[HSE06] SrAg2Zn2 (I4/mmm) (remark: doubtful: it relaxed to a cell whose proportions differ from the given one's by over 8%): lowest optical phonon at the zone centre (negative if imaginary) = 31.53 cm⁻¹
[SCAN] CsHgSbCl6 (P312): theoretical band gap = 2.73 eV
[r2SCAN] Mn2Ni (Pnma): largest atomic moment = 3.70 μB, magnetisation = 0.00 T, size of the spin polarisation at Fermi level = 0.00 %, lead of parallel spins over the best other order = -59 meV per magnetic atom
[r2SCAN+SOC] BaLaCuTe2Se (Cmcm) (remark: The undoped crystal's own electrons and holes change the coefficient by 10 μV/K or more up to 10¹⁸ per cm³ at 900 K, and the second set's often at heavier doping and lower temperature too. Those values hang on the gap, and on giving electrons and holes the same relaxation time. r2SCAN usually makes a gap too narrow. HSE06 gives these bands a gap of 1.22 eV): undoped Seebeck coefficient (600 K) = -191 μV/K, undoped Seebeck coefficient (900 K) = -188 μV/K
[PBEsol+DMFT at 600 K with a fixed double counting, paramagnetic] CuNi2O4 (Fd-3m), double counting: fixed, bands: pbesol, kelvin: 600: paramagnet's gap by DMFT = 0.0 eV, mass enhancement by DMFT = 2.13, electronic heat capacity coefficient γ by DMFT, per formula unit = 27.3 mJ/(mol K²), paramagnet's largest lasting local moment along one axis by DMFT = 0.63 μB, largest instantaneous local moment along one axis by DMFT = 1.39 μB
[r2SCAN+rVV10] InHfS2 (P3m1): colour CIELAB (L*) = 58, colour CIELAB (a*) = 23, colour CIELAB (b*) = -16, colour CIELAB (C*) = 28
[r2SCAN+rVV10] ZnInSnSe4 (Imma): resistivity times mean free path along worst axis = 44.5 ×10⁻¹⁶ Ω m²
[r2SCAN] SrRhO3 (Pnma): density = 6.53 g/cm³, energy above competing phases = 20 meV/atom, cohesive energy = 4.97 eV/atom, states at Fermi level = 0.41 per eV per atom
[r2SCAN] BaEuGa4O8 (Imm2): resistivity times mean free path along worst axis = 182 ×10⁻¹⁶ Ω m², spin polarisation of current = -34 %
[PBEsol] MgIn2SnN4 (I-42m), keeping the MgIn2GeN4 lattice: elastic constant C33 = 194.4 GPa, elastic constant C44 = 87.09 GPa, Poisson's ratio (Hill average) = 0.381, longitudinal speed of sound in a polycrystal = 6.160 km/s, transverse speed of sound in a polycrystal = 2.704 km/s, elastic Debye temperature = 381.1 K
[r2SCAN+U] Tl4Cu3F10 (I4/mmm): largest spin moment within a sphere = 0.82 μB
[PBEsol] Te2SeO7, vanadium replacing tellurium in a sheet, 1-in-8 replacement: electron affinity = 5.84 eV
[HSE06] HfNH (F-43m), arsenic replacing nitrogen, 5% As-doped: theoretical widest gap near the Fermi level = 2.362 eV, theoretical gap between filled and empty levels = 2.362 eV
[r2SCAN] CsTlZrF8(130) surface (C2/c): surface energy = 0.20 J/m²
[r2SCAN] Hg4Zn3Se2Te5 (R3m): lattice constant a = 4.421 Å, lattice constant c = 76.27 Å, density = 6.924 g/cm³, mean distance to the nearest neighbour = 2.657 Å
[LDA] SiO2 (silicon(IV) oxide) (P6322), uniaxially strained by -2.4% along [11-20], zero transverse strain (remark: doubtful: the cells may differ in a second way, such as a distortion that only some of them made, so their differences needn't come from the stated change): hole mass (harmonic mean over directions) = 1.921 m_e
[r2SCAN] RbPO3 (P21/c): electron mass (at 2° from a) = 0.55 m_e, electron mass (across that direction) = 0.52 m_e
[r2SCAN+U] AuCrF6 (R-3), evaluated at temperature T = 300 K: cubic forces at classical thermal displacements percent of harmonic = 21, four phonon percent of heat carrying phonons scattering = 9, tunnelling percent of conductivity = 4
[r2SCAN] Ag2HfSn (P4/mmm): wavelength (dip in reflectance) = 650 nm, reflectance (dip in reflectance) = 45 %
[r2SCAN] alpha-quartz germanium(IV) oxide, complex formed by an oxygen monovacancy and nitrogen replacing oxygen (remark: N_O–v_O(-1) has rearranged away from the named sites): binding energy (positive if they attract) (N_O(-1) + v_O(0) → N_O–v_O(-1)) = 0.65 eV
[r2SCAN+rVV10] C3H5Cl3MnN2 (C2/c): elastic constant (C11) = 30.7 GPa, elastic constant (C12) = 10.0 GPa, elastic constant (C13) = 11.0 GPa, elastic constant (C22) = 35.1 GPa, elastic constant (C23) = 12.9 GPa, elastic constant (C33) = 30.9 GPa
[PET-OMat-S (machine-learned potential)] Li8Pb (I4/mmm): volume = 19.5 Å³ per atom
[PBEsol] InPt2Si2 (C2/m): lowest optical phonon at the zone centre (negative if imaginary) = 56.67 cm⁻¹
[r2SCAN+rVV10 with HSE06 band edges] trigonal SrMg2Bi2(0001)/tetragonal LaCuOS(101) interface: valence offset (film less substrate) = 2.08 eV, conduction offset (film less substrate) = -0.21 eV
[r2SCAN] AlB2 (aluminium diboride) (P6/mmm), dilute-limit Cu incorporation (remark: it replaces Al; with a chemical potential of 0.0 eV for the replaced atom): heat of solution from its element = 0.45 eV
[r2SCAN+rVV10] I41/amd BaCu2O2(001) on I-42d ZnSnAs2(100): work of separation = 1.39 J/m², shortest distance across = 1.95 Å, interface dipole = -1.24 eV
[r2SCAN] YRhSi (P21/c): electrons per atom (filled shells, Y 4d) = 2.0, band centre from the Fermi level (filled shells, Y 4d) = -2.70 eV, electrons per atom (filled shells, Rh 4d) = 8.4, band centre from the Fermi level (filled shells, Rh 4d) = -3.03 eV, electrons per atom (filled shells, Si 3p) = 2.9, band centre from the Fermi level (filled shells, Si 3p) = -3.46 eV
[PET-OMAD-S (machine-learned potential)] Be2Si2P3Sb (C2): bulk modulus = 83 GPa
[r2SCAN] Al2GeO4F2 (Pnma): strongest infrared line = 570 cm-1, strongest infrared line's intensity = 677 km/mol, total infrared intensity = 5557 km/mol, highest polar longitudinal frequency = 916 cm-1
[r2SCAN disordered spins] L12 Fe3Pd (Pm-3m), transition: Curie: mean-field Curie temperature from disordered spins = 1562 K
[r2SCAN with HSE06's shift] amorphous GeSbTe (atomic ratio Ge:Sb:Te = 40:22:38) (remark: a learned potential made the glass; this method failed a lab check: Tauc gap, between like materials): theoretical Tauc gap = 0.347 eV
[r2SCAN] Ru4ZnP2 (Pnma): plasma frequency = 0.87 eV, rms Fermi velocity = 1.75 ×10⁵ m/s, resistivity times mean free path = 135 ×10⁻¹⁶ Ω m², lowest plasma frequency = 0.68 eV, highest plasma frequency = 1.15 eV, resistivity times mean free path along best axis = 78.6 ×10⁻¹⁶ Ω m²